BiSAt (P2_1/m, no. 11) was studied in r²SCAN+rVV10, where its in-plane me* equals 0.19 mₑ, its electron density-of-states effective mass equals 0.34 mₑ, its effective density of states in the conduction band at 300 K equals 5.1e+18 per cm³, its energy of the next conduction band above the lowest one equals 0.92 eV, its mh* equals 1.2 mₑ and its hole eff. mass (in-plane) equals 1.0 mₑ.

Within r²SCAN+rVV10, TlBiO2 (C2/c) is found to have an in-plane me* of 0.29 mₑ, an electron density-of-states effective mass of 0.34 mₑ, an effective density of states in the conduction band at 300 K of 4.9e+18 per cm³, an energy of the next conduction band above the lowest one of 0.31 eV, a mh* of 1.4 mₑ and a hole eff. mass (in-plane) of 1.5 mₑ.

Within r²SCAN+rVV10, CdPuCl6 (C2/m, no. 12) is found to have an in-plane me* of 7.7 mₑ, an electron density-of-states effective mass of 8.3 mₑ, an effective density of states in the conduction band at 300 K of 6e+20 per cm³, a CB1–CB2 separation within the CBM spin channel of 0.19 eV, an energy of the opposite-spin conduction band minimum above the CBM of 1.08 eV and a mh* of 2.8 mₑ.

Within r²SCAN+U+rVV10, Tl2FeBr2F2 (C2/m) is found to have an in-plane me* of 0.49 mₑ, an electron density-of-states effective mass of 0.55 mₑ, an effective density of states in the conduction band at 300 K of 1e+19 per cm³, a CB1–CB2 separation within the CBM spin channel of 0.11 eV, a mh* of 13 mₑ and a hole eff. mass (in-plane) of 8.6 mₑ.

CdVCl4 (C2/m) was studied in r²SCAN+U+rVV10, where its in-plane me* equals 0.43 mₑ, its electron density-of-states effective mass equals 0.48 mₑ, its effective density of states in the conduction band at 300 K equals 8.4e+18 per cm³, its CB1–CB2 separation within the CBM spin channel equals 0.61 eV, its mh* equals 20 mₑ and its hole eff. mass (in-plane) equals 16 mₑ.

Tl5InO4 (C2/m, no. 12) was studied in r²SCAN+rVV10, where its in-plane me* equals 0.35 mₑ, its electron density-of-states effective mass equals 0.43 mₑ, its effective density of states in the conduction band at 300 K equals 7e+18 per cm³, its energy of the next conduction band above the lowest one equals 0.93 eV, its mh* equals 0.58 mₑ and its hole eff. mass (in-plane) equals 0.40 mₑ.

Within r²SCAN+rVV10, C8H12CuN4O6V2 (P2_1/c, no. 14) is found to have an in-plane me* of 46 mₑ, an electron density-of-states effective mass of 16 mₑ, an effective density of states in the conduction band at 300 K of 1.6e+21 per cm³, a CB1–CB2 separation within the CBM spin channel of 0.00 eV, an energy of the opposite-spin conduction band minimum above the CBM of 0.18 eV and a hole density-of-states effective mass of 12 mₑ.